DFT results

r²SCAN+rVV10 run on Ca4F6O2 (Cmmm) finished: enthalpy of formation = -3.7 eV per atom
r²SCAN run on CuHf2N (Cmcm) finished: enthalpy of formation = -1.0 eV per atom
rev-vdW-DF2 run on Sr2ZnAsSb (P21/m) finished: enthalpy of formation = -0.9 eV per atom
r²SCAN run on Ca2MgPd4Si3 (P-4m2) finished: enthalpy of formation = -0.8 eV per atom
r²SCAN+rVV10 run on Lu2Po4Yb (P2/m) finished: enthalpy of formation = -1.3 eV per atom
GGA-PBE run on TaV2 Laves phase (Fd-3m) finished: enthalpy of formation = -0.1 eV per atom
r²SCAN+U run on RbFe3P3O8F6 (C2/c) finished: enthalpy of formation = -2.5 eV per atom
r²SCAN run on La3Au2Ga3 (Cmcm) finished: enthalpy of formation = -0.8 eV per atom
r²SCAN+rVV10 run on Cl3RbTl (R-3) finished: enthalpy of formation = -1.6 eV per atom
r²SCAN run on MnNiS4 (C2/m) (remark: doubtful: it includes the strain energy of another functional's geometry) finished: enthalpy of formation = -0.5 eV per atom
r²SCAN run on Ca2Pd3Sn5 (Cmc21) finished: enthalpy of formation = -0.7 eV per atom
r²SCAN run on Au4HfSn4Zr2 (I-42m) finished: enthalpy of formation = -0.5 eV per atom
HSE run on Ge3PdSr (I4mm) finished: enthalpy of formation = -0.6 eV per atom
r²SCAN run on Fe5Ir3 (P4/mmm) finished: enthalpy of formation = -0.2 eV per atom
SevenNet-0 (machine-learned potential) run on Hf2NPb (P6_3/mmc) finished: enthalpy of formation = -1.0 eV per atom
r²SCAN+rVV10 run on P3Sr5 (C2/m) finished: enthalpy of formation = -1.1 eV per atom
r²SCAN run on HfIn2Rh2Ru (P3m1) finished: enthalpy of formation = -0.6 eV per atom
r²SCAN run on Y4FeAu (C2/c) finished: enthalpy of formation = -0.2 eV per atom
GGA-PBEsol run on La5P4Se (R-3m) finished: enthalpy of formation = -1.7 eV per atom
r²SCAN run on PSY2 (P4/mmm) finished: enthalpy of formation = -2.1 eV per atom